Simulation summary

When CdSe (cadmium selenide) in P3221 is calculated with HSE06+D3, the calculated smallest direct gap is 1.52 eV, the mass density is 6.73 g/cm³ and the energy relative to competing phases is 57 meV/atom. Measurements on CdSe (P63mc) find a density of 5.74 g/cm³ (300 K). Measurements on CdSe (hexagonal, P63mc) find a band gap of 1.7 eV.
When the (103) surface of MgCu2SiSe4 in I-42m (top layer Se, then Si, from the bulk band edges) is calculated with HSE06 hybrid DFT, the surface IP is 5.80 eV.
We ran HSE06 + spin-orbit coupling on hole carriers in Ag2HfB2O6 in C2/m and found that its 600 K Seebeck coefficient when doped to 1e+18 carriers per cubic centimeter is 752 uV/K, its 600 K Seebeck coefficient when doped to 1e+19 carriers per cubic centimeter is 553 uV/K, its 600 K Seebeck coefficient when doped to 1e+20 carriers per cubic centimeter is 357 uV/K and its 600 K Seebeck coefficient when doped to 1e+21 carriers per cubic centimeter is 174 uV/K.
When FeTi4P6O24 in P-1 (for T = 600 K) is calculated with r2SCAN+U, the a-axis lattice thermal conductivity of a single 100 nm grain is 1.6 W/m-K, the κL along b in a single 100 nm grain is 1.5 W/m-K and the κL along c in a single 100 nm grain is 1.5 W/m-K.
When MgZn7O8 in P3m1 is calculated with HSE06 hybrid DFT, the formation enthalpy is -1.69 eV/atom.
When W2B (ditungsten boride) in I4/mcm is calculated with DFT (PBEsol), the length of lattice vector a is 5.538 Å and the c is 4.748 Å. Experimentally, it has a = 5.564, c = 4.74 Å (γ, tetragonal).
We ran r2SCAN shifted to the HSE06 gap on AgNpO2(SeO3) in P-1 and found that its index of refraction at 589 nm along a principal axis tilted 31° from a is 1.95, its refractive index n for 589 nm light polarised at 46° to the c axis is 1.99 and its refractive index at 589 nm in a direction 45° from the b axis is 2.08.
We ran r2SCAN meta-GGA on Ru2KRb3O8 in P-3m1 and found that its energy offset ΔE to the next same-spin valence band is 0.00 eV.
When MgPdAuGa in F-43m is calculated with r2SCAN meta-GGA, the interband ε2 at 3 eV is 13 and the interband ε2 at 5 eV is 5.2.
We ran r2SCAN+rVV10 shifted to the HSE06 gap on LaTlFr2Cl6 in Fm-3m and found that its lowest photon energy with direct absorption coefficient α_dir ≥ 10 μm⁻¹ is 5.23 eV, its direct absorption coefficient at 589 nm is 0.00 per μm and its ideal solar cell efficiency η (thickness L = 0.5 μm, direct absorption) is 0.0 %.
When KTi2H2F11 in P-1 is calculated with r2SCAN meta-GGA, the m*_DOS (electrons) is 31 m0, the effective density of states in the conduction band at 300 K is 4.3e+21 per cm³, the E_CB2 − E_CB1 is 0.00 eV, the hole DOS mass mdh is 22 m0, the effective density of states at the valence band edge at 300 K is 2.6e+21 per cm³ and the energy separation between the two highest valence bands is 0.01 eV.
We ran r2SCAN+U on SnW3P6O24 in P1 and found that its C45 is 1.1 GPa, its C46 is 1.2 GPa and its C56 is -5.8 GPa.
We ran r2SCAN meta-GGA on Au2Cu2Sb in P4/mbm and found that its ρλ figure of merit along the worst transport axis is 14.2 ×10⁻¹⁶ Ω m².
We ran HSE06 hybrid DFT on KHg2SnBr8 in P-1 and found that its calculated smallest direct gap is 0.86 eV and its calculated band gap including spin-orbit coupling is 0.82 eV.
When the (010) surface of CuCdVO4 in Cmcm (ending in 2 O over Cu, from the bulk band edges) is calculated with HSE06 hybrid DFT, the surface electron affinity is 4.06 eV.
We ran r2SCAN meta-GGA on Ga3Pt2RhSc3 in P-62m and found that its real part of the relative permittivity at 633 nm is 7.2 and its imaginary relative permittivity (2nk) at 633 nm is 17.